r²SCAN predicts that amorphous Sb12Ge11Se77 (remark: a learned potential made the glass) has a static k value of 10.967.

r²SCAN gives amorphous Si0.52B0.37Mg0.11O1.3N0.27 (remark: a learned potential made the glass) a static k value of 4.812.

r²SCAN gives amorphous Ge21As45Se34 (at.%) (remark: a learned potential made the glass) a static k value of 13.140.

r²SCAN predicts that amorphous Ge29Sb27Te24Se20 (at.%) (remark: a learned potential made the glass) has a static k value of 31.384.

r²SCAN predicts that amorphous Al47Si33Hf20 oxide (remark: a learned potential made the glass) has a static k value of 8.325.